Computed values

Within HSE06 + spin-orbit coupling, electrons in orthorhombic Ga2Se3 (space group Imm2) is found to have a Seebeck coefficient α for a doping density of 1e+18/cm³ at 300 K of -267 uV/K, a Seebeck coefficient α for a doping density of 1e+19/cm³ at 300 K of -103 uV/K and a Seebeck coefficient α for a doping density of 1e+20/cm³ at 300 K of -52 uV/K.

nevskite (bismuth monoselenide) (space group #164) (+3% shear deformation between [11-20] and [0001]) was studied in r2SCAN+D3(BJ), where its mean nearest-neighbour distance equals 2.914 angstrom, its shortest bond length from Se to its first coordination sphere equals 2.851 angstrom and its maximum distance from Se to its first-shell neighbors equals 3.107 angstrom.

As1 O6 P1 Sn1 (space group #149) was studied in hybrid DFT (HSE06), where its C13 equals 66.35 GPa, its C33 equals 186.7 GPa, its C44 equals 38.93 GPa, its Poisson's ratio ν_H in the Hill approximation equals 0.300, its aggregate compressional wave velocity V_P equals 6.778 km/s and its aggregate shear-wave velocity V_S equals 3.625 km/s.

Within PBE0, InAlPAs (space group P3m1) (+4.5% shear strain between [1-100] and [0001]) is found to have a computed E_g^dir of 2.322 eV.

Ca2Y7Pd6 (space group R3) was studied in DFT (r2SCAN), where its net magnetization equals 0.0 μB/atom.

LaTe2O5Br (space group I4/mmm) was studied in r2SCAN+rVV10, where its electric field gradient (EFG) V_zz at lanthanum nuclei equals -4.33 ×10²¹ V/m², its η of the EFG at La equals 0.00, its absolute value of the nuclear quadrupole coupling constant of lanthanum equals 21.6 MHz, its La NQR frequency ν_NQR (highest line) equals 4.62 MHz, its electric field gradient (EFG) V_zz at bromine nuclei equals -6.44 ×10²¹ V/m² and its η of the EFG at Br equals 0.43.

Within DFT (r2SCAN), the Ba-Rh-Al compound BaRhAl9 (space group #194) is found to have an elastic stiffness constant C11 of 98.4 GPa, an elastic stiffness constant C12 of 51.5 GPa, an elastic stiffness constant C13 of 60.0 GPa, an elastic stiffness constant C33 of 175 GPa and an elastic stiffness constant C44 of 57.0 GPa.

The (31-2) face of silver plumbite (Ag2PbO2) (space group #15) (a half-occupied layer of Ag termination above O, from the bulk band edges) was studied in hybrid DFT (HSE06), where its valence band maximum below the vacuum level equals 5.6 eV.

Sb2 Se2 Te1 (space group #62) was studied in r2SCAN+rVV10, where its energy separation between the two highest valence bands equals 0.02 eV.

Within r2SCAN+rVV10, LaInTe (space group P4/nmm) is found to have a computed E_gap of 0.0 eV.

Pd3PtTe4 (space group C2/m) was studied in DFT (r2SCAN), where its formation energy per atom equals -0.3 eV atom⁻¹.

Within r2SCAN+rVV10, the cesium neodymium terbium telluride Cs3Nd2TbTe6 (space group #12) is found to have a formation energy per atom of -1.7 eV atom⁻¹.